First-principles data

Within r2SCAN meta-GGA, AlFe8TaZr2 in R3m is found to have a density of states at the Fermi energy of 0.54 per eV per atom.

Within r2SCAN meta-GGA, Al2CuIr2MnTi2 in P-4m2 is found to have a bulk elastic modulus of 211 GPa.

Within r2SCAN meta-GGA, NiCoYGe2 in I-4m2 is found to have a second-order elastic constant C11 of 224 GPa, a second-order elastic constant C12 of 59.5 GPa, a second-order elastic constant C13 of 89.2 GPa, a second-order elastic constant C33 of 212 GPa, a second-order elastic constant C44 of 77.6 GPa and a second-order elastic constant C66 of 67.9 GPa.

Within optB88-vdW, GeBi4Te7 in P-3m1 (under +4.5% shear between [1-100] and [0001]) (remark: without LO-TO splitting) is found to have a highest-frequency Γ mode without LO–TO splitting of 141 cm-1.

BiGaPt2Zr2 in I-42d ((110) biaxial strain, ε = +2%) was studied in DD-r²SCANH+SOC, where its computed smallest direct gap equals 1.019 eV.

Within r²SCAN+U, Ho2CuS2O14Te2 in P-1 is found to have a highest spin magnetic moment μ_spin in any atom-centred sphere with 4f moments left out of 0.72 μ_B.

Within r²SCAN+rVV10 with HSE06 band edges, the Nb_Mo defect in molybdenum sulfide selenide (MoSeS) in P-3m1 is found to have an acceptor ionization energy (0/-1) of 0.10 eV and a (0/-1) CTL below the CBM of 1.20 eV.

Within PBEsol+DMFT, manganese distannide (MnSn2) in P4/mmm (remark: not the ground state) is found to have a largest long-lived d-shell local moment in the paramagnetic state of 2.739 μ_B and a largest instantaneous d-shell magnetic moment of 3.077 μ_B.

lanthanum monotelluride (LaTe) in P6_3/mmc was studied in r²SCAN+rVV10, where its mean ε2 over 800–2500 nm (interband only, no Drude term) equals 16.

Within r2SCAN meta-GGA, Ba2Nb2O7 in Cmc21 is found to have a frequency of the most intense IR-active phonon of 73 cm-1, a highest infrared intensity among the vibrational modes of 2048 km/mol, a total IR intensity of 14744 km/mol and a highest longitudinal-optic (LO) polar mode frequency of 873 cm-1.

Within EAM (force field), Mo3W5 in Pm is found to have a lowest optical phonon frequency at Γ (imaginary shown as negative) of 116.5 cm-1.

Holes in Mg(NO3)2·2H2O in P2_1/c was studied in HSE06+SOC (remark: The holes are so heavy that they may hop rather than move in bands, which the calculation assumes), where its maximum PF/τ at 300 K equals 12 ×10¹⁰ W/(m K² s), its maximum PF/τ at 600 K equals 12 ×10¹⁰ W/(m K² s) and its maximum PF/τ at 900 K equals 11 ×10¹⁰ W/(m K² s).

Within HSE06 hybrid DFT, C on Sb's site in SrZn2Sb2 in P-3m1 is found to have an acceptor ionization energy (0/-1) of 0.01 eV and a (0/-1) CTL below the CBM of 0.36 eV.

Within r²SCAN+U+rVV10, Na2Mn2Br7 in C2/m is found to have a computed bandgap of 0.37 eV.

Within r²SCAN+rVV10, BeCu2GeTe4 in I-4 is found to have a hole effective mass mh* in the (001) plane of 0.40 m₀ and an effective mass of holes in the c direction of 0.38 m₀.

Within CAM-B3LYP, Sn2CdPbSe2S2 in C2/m is found to have a computed bandgap of 2.98 eV.

Within r2SCAN meta-GGA, Co5Y2Ge4 in Fmmm is found to have an average volume of yttrium atoms by Bader partitioning of 15.6 Å³, an average volume of cobalt atoms by Bader partitioning of 14.7 Å³ and an average volume of germanium atoms by Bader partitioning of 17.0 Å³.

CrPd5Sb in P4/mmm was studied in r2SCAN meta-GGA, where its unsigned on-site spin magnetic moment (Cr, w/ SOC) equals 3.53 μ_B.

Within r²SCAN shifted to the HSE06 gap, Rb2ThSi3O9 in P63/m is found to have a no(589 nm) of 1.62 and a refractive index nc at 589 nm of 1.64.

InSb3S3Te3 in Pm was studied in r²SCAN+D3(BJ) (remark: doubtful: the gap is so narrow that the bands may be inverted), where its average electron effective mass equals 0.31 m₀.

SnSbO4 in Cmmm was studied in r2SCAN meta-GGA (remark: without LO-TO splitting), where its highest-frequency Γ mode without LO–TO splitting equals 710 cm-1.

Within r²SCAN+rVV10, Mo3WTe2Se2S4 in P3m1 is found to have a modulus of rigidity (G) of 35.6 GPa, a modulus of elasticity of 87.3 GPa, a Poisson coefficient of 0.23, a theoretical density of 6.87 g cm⁻³ and a bulk modulus B of 40.3 GPa.

Within r2SCAN meta-GGA, PdSrAs in P-6m2 is found to have an average volume of strontium atoms by Bader partitioning of 19.1 Å³, an average volume of palladium atoms by Bader partitioning of 24.7 Å³ and an average volume of arsenic atoms by Bader partitioning of 27.3 Å³.

Within r²SCAN+rVV10, PtNiTe4 in P2/m is found to have a closest interlayer contact distance of 3.42 angstrom.